DFT results

Formula, Symmetry, System, Theory, Remark, Result
Cd4Te3Se, Pmm2, "(010) surface, ending in CdTe over CdTe and CdTe, from the bulk band edges", r2SCAN+rVV10, -, surface EA 4.53 eV
melt-quenched amorphous Si0.67H0.33 (1.836 g/cc), -, -, r2SCAN+rVV10, a learned potential made the glass; the alloy has partly unmixed; this method failed its lab check; its conductivities tend to be low, Allen-Feldman thermal conductivity at 300 K 0.468 W/mK; thermal diffusivity (300 K) 0.296 mm²/s